Calculated properties

r2SCAN with hybrid band edges predicts that amorphous Sc$_{0.7}$Si$_{0.3}$ON$_{0.43}$/GaN (remark: a learned potential made the glass) has a VBO (GaN relative to Sc0.7Si0.3ON0.43) of -0.036 eV.

r2SCAN with HSE06 band edges predicts that a crystalline Mo$_3$TaN$_4$/amorphous Al$_2$O$_3$ stack, interfacial oxygen 2 nm⁻² (remark: a learned potential made the glass; doubtful) has a p-type SBH of 3.977 eV.

r2SCAN with hybrid band edges gives amorphous Hf$_{0.7}$Nb$_{0.3}$O$_{1.84}$N$_{0.2}$/GaN (remark: a learned potential made the glass) a VBO (GaN relative to Hf$_{0.7}$Nb$_{0.3}$O$_{1.84}$N$_{0.2}$) of 0.631 eV.

r2SCAN with hybrid band edges gives amorphous Si0.9Al0.1O1.95 on GaN (remark: a learned potential made the glass) a VBO (GaN relative to Si$_{0.9}$Al$_{0.1}$O$_{1.95}$) of 1.80 eV.